DFT results

Within r2SCAN, Li4Bi3 in I4/mmm is found to have an E_p,mid/E_p,max of the three principal plasma energies of 1, a solar absorptance of a flat surface of 34 %, a plasmonic quality factor −ε_1/ε_2 at 633 nm of 0.00, a reflectivity R(λ = 633 nm) of 66 % and a 633 nm reflectivity contrast between light polarizations of 15 points.